{"formula": "YSc4InN6", "sg": "P4mm", "xc": "PET-OMat-S (machine-learned potential)", "conventional cell volume (Z = 1) [Å³]": 148.6}
{"formula": "Co2AlGa2", "sg": "P-3m1", "xc": "DFT (LDA)", "volume of the conventional unit cell [Å³]": 64.29, "number of formula units Z": 1, "volume per atom [Å³]": 12.86}
{"formula": "TlCr2Te4", "sg": "Fd-3m", "xc": "DFT-r2SCAN", "cell volume V [Å³]": 1704, "number of atoms in the cell": 56, "volume per atom [Å³]": 30.43}
{"formula": "Ca4Sc4Ga2O13", "sg": "I-42m", "xc": "DFT-PBEsol", "unit cell volume (46 atoms) [Å³]": 780.5, "volume per atom [Å³]": 16.97}
{"formula": "Nb5Cd", "sg": "Cmmm", "xc": "DFT-r2SCAN", "unit-cell volume (Z = 2) [Å³]": 219.4}
{"formula": "body-centered cubic Nb", "xc": "RPBE", "unit cell volume [Å³]": 37.00, "number of atoms in the cell": 2}
{"formula": "marcasite-type FeP2", "sg": "Pnnm", "xc": "PET-OMAD-S (machine-learned potential)", "unit-cell volume [Å³]": 73.82, "number of atoms in the cell": 6}
{"formula": "CsMgP", "sg": "P4/nmm", "xc": "DFT-r2SCAN", "volume of the unit cell (6 atoms) [Å³]": 175.4}
{"formula": "CsRb3Pd2H8", "sg": "P-4", "xc": "MACE-MPA-0 (machine-learned potential)", "unit cell volume [Å³]": 310.8, "number of formula units Z": 1}
{"formula": "C19H13BF2N2O2", "sg": "Cc", "xc": "r2SCAN+rVV10", "cell volume V (Z = 4) [Å³]": 1512}
{"formula": "Sr2ZnSb2", "sg": "Cmc2_1", "xc": "DFT-PBEsol", "unit cell volume (20 atoms) [Å³]": 623.2}
{"formula": "SrSmCoO4", "sg": "I4mm", "xc": "r2SCANh", "volume of the conventional unit cell (Z = 2) [Å³]": 168.6}
{"formula": "ZnSnO2", "sg": "P4mm", "xc": "r2SCAN+D3(BJ)", "unit cell volume (4 atoms) [Å³]": 67.10}
{"formula": "Ir2PbGe", "sg": "P-6m2", "xc": "AM05", "unit cell volume [Å³]": 73.11, "number of atoms in the cell": 4}
{"formula": "SrAl2", "sg": "I41/amd", "xc": "DFT-HSE06", "unit cell volume (12 atoms) [Å³]": 329.4}
{"formula": "W6NiGa", "sg": "Pm-3", "xc": "DFT (LDA)", "unit-cell volume [Å³]": 115.8, "number of formula units Z": 1}
{"formula": "Li4SiBr8", "sg": "P-42m", "xc": "DFT-r2SCAN", "unit-cell volume [Å³]": 346.1, "number of formula units Z": 1}
{"formula": "Ba6Rh2Ag", "sg": "P-31m", "xc": "DFT-r2SCAN", "cell volume (9 atoms) [Å³]": 403.3}
{"formula": "Zr6CSn", "sg": "R-3", "xc": "DFT-r2SCAN", "unit cell volume (hexagonal axes) [Å³]": 504.7, "number of formula units Z": 3}
{"formula": "Rb2UOs3O12", "sg": "C2", "xc": "DFT-r2SCAN", "cell volume (Z = 2) [Å³]": 555.5}
{"formula": "CsSr2OsO5", "sg": "Immm", "xc": "DFT-r2SCAN", "volume of the conventional unit cell (Z = 2) [Å³]": 285.8, "volume per atom [Å³]": 15.88}
{"formula": "1T-TiS2", "sg": "P-3m1", "xc": "r2SCAN+D3(BJ)-ATM", "volume of the conventional unit cell [Å³]": 57.83, "number of atoms in the cell": 3}
{"formula": "tetragonal PbTiO3", "xc": "DFT-PBEsol", "conventional cell volume [Å³]": 62.90, "number of atoms in the cell": 5}
{"formula": "GeSiAs2", "sg": "P63/mmc", "xc": "r2SCAN+rVV10", "volume of the unit cell [Å³]": 373.4, "number of formula units Z": 4}
{"formula": "Au2Ga2SiO4", "sg": "P3", "xc": "DFT-r2SCAN", "cell volume (Z = 6) [Å³]": 770.6}
{"formula": "Pt4AgTi5", "sg": "Pmmm", "xc": "DFT-r2SCAN", "unit cell volume (Z = 1) [Å³]": 155.3}
{"formula": "Fe6Al5Ga3", "sg": "Pm", "xc": "SevenNet-l3i5 (machine-learned potential)", "volume of the unit cell [Å³]": 187.4, "number of formula units Z": 1}
{"formula": "W2Mn4GeSi", "sg": "P4/mmm", "xc": "r2SCAN+rVV10", "conventional cell volume [Å³]": 97.43, "number of formula units Z": 1}
{"formula": "Nd2HgO4", "sg": "C2/m", "xc": "DFT-r2SCAN", "conventional cell volume [Å³]": 467.9, "number of atoms in the cell": 28}
{"formula": "Cu3GaGe", "sg": "Pmmn", "xc": "DFT-r2SCAN", "cell volume V (Z = 2) [Å³]": 137.6}
{"formula": "Cs3RbO8", "sg": "C2", "xc": "DFT-PBEsol", "conventional cell volume [Å³]": 500.8, "number of formula units Z": 2}
{"formula": "CsRbAlInO4", "sg": "P2/m", "xc": "SevenNet-0 (machine-learned potential)", "unit cell volume [Å³]": 123.5, "number of formula units Z": 1}